DFT results

Q: What does DFT (PBEsol) give for RhIr$_3$Mo$_4$ [I4/mmm]?
A: The volume of the unit cell (16 atoms) is 231.5 Å³.

Task: estimate the r²SCAN+rVV10 result for ThS$_2$Br$_2$ [P$\bar{1}$].
Answer: volume of the unit cell (Z = 2) 309.9 Å³ and volume per atom 30.99 Å³

Q: What does TM give for MgIr$_3$V$_2$ [P4/mmm]?
A: The volume of the unit cell (Z = 1) is 84.34 Å³.

Q: What does r2SCAN meta-GGA give for MnFe5Al4 [Pmmm]?
A: The volume of the unit cell (Z = 1) is 128.2 Å³.

Task: estimate the GAM result for InGa3NSb3 [P3m1].
Answer: volume of the unit cell (8 atoms) 228.3 Å³ and volume per atom 28.54 Å³

Q: What does HSE06+D3 give for GeSiSe$_3$ [P2$_1$/c]?
A: The volume of the unit cell (20 atoms) is 483.2 Å³.

Q: What does r2SCAN meta-GGA give for GaPd$_5$P [P4/mmm]?
A: The volume of the unit cell is 103.3 Å³ and the number of atoms in the cell is 7.

Q: What does HSE06 hybrid DFT give for Ba4Sn2SeS7 [P1]?
A: The volume of the unit cell is 434.0 Å³ and the number of formula units Z is 1.